Calculated properties

Sc₇Pd₂TeSe in Imm2
functional: r2SCAN
volume: 21.6 Å³/atom